Simulation summary

r2SCAN gives ordered W1.5Mo1.5B2 in Amm2 a C44 of 200 GPa, a C55 of 215 GPa and a C66 of 213 GPa.
r2SCAN+rVV10 predicts that C8H7NdO9 in P-1 has a C45 of 1.4 GPa, a C46 of -4.3 GPa and a C56 of 5.8 GPa.
r2SCAN+rVV10 gives H2BOF3 in P21/c a C11 of 24.8 GPa, a C12 of 8.5 GPa, a C13 of 18.0 GPa, a C22 of 34.6 GPa, a C23 of 5.8 GPa and a C33 of 29.5 GPa.
r2SCAN predicts that ZrAg2S3 in C2/m has a C11 of 105 GPa, a C12 of 45.9 GPa, a C13 of 35.4 GPa, a C22 of 89.3 GPa, a C23 of 28.1 GPa and a C33 of 50.0 GPa.
r2SCAN+rVV10 gives TaCu2Se4 in P-42m a C11 of 86.0 GPa, a C12 of 17.5 GPa, a C13 of 13.3 GPa, a C33 of 23.1 GPa, a C44 of 6.1 GPa and a C66 of 23.5 GPa.
r2SCAN predicts that RuCoCrGe in F-43m has a C11 of 262 GPa, a C12 of 207 GPa and a C44 of 131 GPa.
r2SCAN+rVV10 predicts that Al2CaI8 in C2/m has a C11 of 14.5 GPa, a C12 of 6.8 GPa, a C13 of 6.1 GPa, a C22 of 9.3 GPa, a C23 of 4.8 GPa and a C33 of 26.0 GPa.
r2SCAN+U predicts that VAlCa2O5 in Cm has a C46 of 9.1 GPa.
r2SCAN+rVV10 gives C20H22O4 in C2 a C11 of 15.6 GPa, a C12 of 8.1 GPa, a C13 of 11.6 GPa, a C22 of 20.9 GPa, a C23 of 5.7 GPa and a C33 of 19.6 GPa.
r2SCAN gives Pd7CaSb2 in I4/mmm a C11 of 137 GPa, a C12 of 110 GPa, a C13 of 112 GPa, a C33 of 153 GPa, a C44 of 52.7 GPa and a C66 of 43.0 GPa.
r2SCAN predicts that double perovskite RuEuSr2O6 has a C46 of 8.4 GPa.
r2SCAN+rVV10 predicts that Cd2Cs2Te2S in C2/m has a C11 of 42.0 GPa, a C12 of 9.0 GPa, a C13 of 10.2 GPa, a C22 of 43.6 GPa, a C23 of 19.4 GPa and a C33 of 31.4 GPa.
r2SCAN gives Nb6C3N in R3 a C11 of 447 GPa, a C12 of 166 GPa, a C13 of 197 GPa, a C33 of 434 GPa, a C44 of 108 GPa and a C14 of -16.4 GPa.
r2SCAN+rVV10 gives SnCa3Se4 in Cmmm a C44 of 23.4 GPa, a C55 of 54.1 GPa and a C66 of 23.7 GPa.
r2SCAN+rVV10 and PBEsol+U gives InMnAgTe3 in Cm a C44 of 15.5 GPa, a C55 of 13.3 GPa, a C66 of 9.2 GPa, a C15 of -0.9 GPa, a C25 of -3.9 GPa and a C35 of 6.1 GPa.
r2SCAN gives AlPtNaO4 in Imma a C11 of 227 GPa, a C12 of 78.5 GPa, a C13 of 97.4 GPa, a C22 of 307 GPa, a C23 of 151 GPa and a C33 of 200 GPa.